First-principles data

Ti2V3Cu [R-3m]
functional: PBEsol
cell volume (hexagonal axes): 252.0 Å³
number of formula units Z: 3
volume per atom: 14.00 Å³

MoCrB$_{8}$ [C2/m, monoclinic]
functional: PBEsol
unit-cell volume (20 atoms): 157.1 Å³

Hf$_{2}$PS$_{2}$ [R$\bar{3}$m, rhombohedral]
functional: rVV10
cell volume V (hexagonal axes, Z = 3): 313.0 Å³
volume per atom: 20.87 Å³

Nb$_{2}$ZrO$_{6}$ [P4$_{2}$/mnm, tetragonal]
functional: PBE
unit cell volume (Z = 2): 223.0 Å³
volume per atom: 12.39 Å³

Co2Cu5 [Immm]
functional: MEAM (force field)
volume of the conventional unit cell: 164.8 Å³
number of atoms in the cell: 14

Zr6Ru6OsAl [R-3]
functional: r2SCAN
volume of the conventional unit cell (hexagonal axes, Z = 3): 706.4 Å³

PbSr$_{2}$Se$_{3}$ [P$\bar{3}$m1, trigonal]
functional: r2SCAN
unit cell volume: 183.4 Å³
number of formula units Z: 1
volume per atom: 30.57 Å³

CdSiBi2 [I-42d]
functional: HSE06
cell volume: 535.6 Å³
number of formula units Z: 4

Pb$_{2}$SSe [P4mm, tetragonal]
functional: PBEsol
unit cell volume: 108.3 Å³
number of atoms in the cell: 4

Fe$_{2}$O$_{5}$As [P2$_{1}$/c, monoclinic]
functional: r2SCAN+U
volume of the conventional unit cell: 426.2 Å³
number of atoms in the cell: 32

Fe3CoPd2 [C2/m]
functional: r2SCAN
unit cell volume: 156.6 Å³
number of atoms in the cell: 12

ZrHfGe$_{2}$O$_{8}$ [Pm, monoclinic]
functional: MACE-MPA-0 (machine-learned potential)
cell volume V (12 atoms): 140.0 Å³
volume per atom: 11.66 Å³

Zn$_{3}$Ru [I4/mmm, tetragonal]
functional: PET-MAD-S 1.6 (machine-learned potential)
unit cell volume: 214.1 Å³
number of formula units Z: 4

tetragonal TaNaO$_{3}$
functional: PET-OMAD-S (machine-learned potential)
cell volume V: 119.1 Å³
number of formula units Z: 2

PbCl$_{2}$ [Fm$\bar{3}$m, cubic]
functional: PBEsol
conventional cell volume (Z = 4): 332.1 Å³

C$_{22}$H$_{14}$Br$_{2}$N$_{2}$ [Pnc2, orthorhombic]
functional: r2SCAN+rVV10
conventional cell volume (80 atoms): 880.0 Å³

DyTbTe$_{2}$ [R$\bar{3}$m, rhombohedral]
functional: r2SCAN
conventional cell volume (hexagonal axes, Z = 3): 349.6 Å³

Cu$_{2}$Rb$_{4}$SbP [Amm2, orthorhombic]
functional: r2SCAN+rVV10
volume of the conventional unit cell: 510.6 Å³
number of atoms in the cell: 16
volume per atom: 31.91 Å³

Al$_{2}$AuNi [R3m, rhombohedral]
functional: r2SCAN+rVV10
unit cell volume (hexagonal axes, 12 atoms): 175.4 Å³

α-BeCl$_{2}$
functional: PBE
unit-cell volume: 357.2 Å³
number of atoms in the cell: 12

PbLa2S4 [I-42d]
functional: r2SCAN+rVV10
conventional cell volume (Z = 4): 675.1 Å³

Al$_{4}$PSb$_{2}$As [Pmm2, orthorhombic]
functional: PBEsol
unit cell volume: 202.1 Å³
number of formula units Z: 1

monoclinic CaC$_{2}$-II
functional: HSE06
cell volume V: 194.4 Å³
number of formula units Z: 4

ZnNi$_{2}$Ta [Fm$\bar{3}$m, cubic]
functional: r2SCAN
unit cell volume: 205.3 Å³
number of atoms in the cell: 16

SrWN3 [C2/c]
functional: r2SCAN+rVV10
unit cell volume: 640.0 Å³
number of formula units Z: 8

AlGaTe$_{2}$ [C2/c, monoclinic]
functional: r2SCAN
unit cell volume: 2132 Å³
number of atoms in the cell: 64

Ba2TiSnO6 [P4/mmm]
functional: MACE-MPA-0 (machine-learned potential)
conventional cell volume: 138.3 Å³
number of formula units Z: 1

Pb$_{4}$SSe$_{3}$ [P4/mmm, tetragonal]
functional: PBEsol
unit-cell volume (8 atoms): 222.0 Å³
volume per atom: 27.75 Å³

VTa$_{3}$S$_{10}$ [Cm, monoclinic]
functional: PBE
cell volume V: 708.3 Å³
number of atoms in the cell: 28

GaBPSb [Pmm2]
functional: PBE
unit cell volume: 77.73 Å³
number of atoms in the cell: 4

ZrNaRb$_{2}$OF$_{5}$ [I4mm, tetragonal]
functional: r2SCAN
unit cell volume: 329.6 Å³
number of formula units Z: 2

PdTa$_{2}$Sb$_{3}$ [P$\bar{4}$m2, tetragonal]
functional: r2SCAN
unit cell volume (6 atoms): 122.1 Å³